We ran r²SCAN on NaSb [No. 14] and found that its volume of the unit cell (16 atoms) is 477.3 Å³.

When GaF3 [No. 166] is calculated with LDA, the volume of the unit cell (hexagonal axes) is 157.3 Å³ and the number of atoms in the cell is 12.

When AuNb2C [No. 194] is calculated with r²SCAN, the volume of the unit cell is 119.8 Å³, the number of atoms in the cell is 8 and the volume per atom is 14.97 Å³.

When C7H3NF2 [No. 2] is calculated with r2SCAN+rVV10, the volume of the unit cell (26 atoms) is 282.9 Å³.

When PbCdCu2STe3 [No. 8] is calculated with BEEF-vdW, the volume of the unit cell is 486.3 Å³ and the number of formula units Z is 2.

We ran PET-MAD-S 1.6+D3(BJ) (machine-learned potential) on AlScYN3 [No. 13] and found that its volume of the unit cell (Z = 4) is 271.7 Å³ and its volume per atom is 11.32 Å³.

We ran r2SCAN+rVV10 on HgSe7 [P3121] and found that its volume of the unit cell (24 atoms) is 638.4 Å³.

We ran OFR2 on AlFe2Si [No. 123] and found that its volume of the unit cell (Z = 1) is 42.94 Å³.